Simulation summary

[PET-OMat-S (machine-learned potential)] IrPt3Si2 [Cm, #8]: minimum optical phonon frequency ω_min at the Γ point (imaginary modes negative) = 104.5 1/cm
[r²SCAN+rVV10 shifted to the HSE06 gap] Re2SCl8 [C2/m, #12]: long-wavelength refractive index = 2.75, ε_inf = 7.58, refractive index at 589 nm = 3.32, birefringence in the long-wavelength limit = 0.641, birefringence at 589 nm = 1.941, optical absorption edge at 1 μm⁻¹ (direct transitions only) = 1.06 eV
[r²SCAN] Ga2Ni2ScLa [P-3m1, #164]: Vzz at the Ga nucleus = 9.72 ×10²¹ V/m², Ga-site field-gradient asymmetry parameter = 0.00, magnitude of the Ga quadrupole coupling constant = 40.2 MHz, frequency of the uppermost Ga NQR line = 20.1 MHz
[SG4] FrK2F3 [P-3m1], +2.4% uniaxial strain along [0001]: minimum optical phonon frequency ω_min at the Γ point (imaginary modes negative) = 45.99 1/cm, average ε∞ = 2.241, mean long-wavelength refractive index = 1.497, birefringence Δn (ne − no) = -0.035